According to PET-OMat-S (machine-learned potential), FePtGeSi (P21, #4) has a volume of the unit cell (8 atoms) of 110.7 Å³.

According to GGA-PBEsol, Hf2AlGa5 (Cmmm, #65) has a cell volume of 264.2 Å³ and a number of atoms in the cell of 16.

At the r²SCAN level, c-hafnia shows a unit cell volume of 127.4 Å³, a number of formula units Z of 4 and a volume per atom of 10.62 Å³.

According to r²SCAN, Hg3Se2Te (P3m1) has a volume of the unit cell (12 atoms) of 378.5 Å³.

According to MACE-MPA-0 (machine-learned potential), CaCu3B (P-6m2) has a unit cell volume (5 atoms) of 73.00 Å³.

At the r²SCAN+rVV10 level, YSe2F (P21, #4) shows a unit cell volume (Z = 18) of 1596 Å³.

According to HSE, NaLa23V7O44(PO4) (P1, #1) has a cell volume V (Z = 1) of 1272 Å³.

According to LDA, zinc silicon nitride (P3m1, #156) has a unit cell volume of 40.69 Å³ and a number of formula units Z of 1.

According to PBEsol+U, L12 UTl3 has a unit cell volume of 100.8 Å³, a number of formula units Z of 1 and a volume per atom of 25.20 Å³.

According to r²SCAN, barium digermanide (Cmmm, #65) has a unit cell volume (Z = 6) of 510.3 Å³.

According to GGA-PBEsol, TaRu (P4/mmm) has a conventional cell volume (2 atoms) of 30.99 Å³.

According to r²SCAN, InGaSe2 (R3m, #160) has a unit cell volume (hexagonal axes) of 337.0 Å³, a number of atoms in the cell of 12 and a volume per atom of 28.08 Å³.

At the r²SCAN level, cadmium arsenate (C2, #5) shows a volume of the unit cell of 367.9 Å³ and a number of formula units Z of 2.

At the GGA-PBEsol level, Ag3CoCu6Al2 (Cm, #8) shows a unit cell volume of 314.6 Å³ and a number of atoms in the cell of 24.

At the LDA level, TaCuTe5 (Cmcm) shows a volume of the unit cell of 728.9 Å³ and a number of atoms in the cell of 28.

According to BEEF-vdW, VMo2Se6 (P-31m, #162) has a unit-cell volume (Z = 1) of 200.0 Å³.